First-principles data

Sr2InIrO6 (No. 14); r²SCAN; Ir spin moment magnitude (with SOC): 0.71 μ_B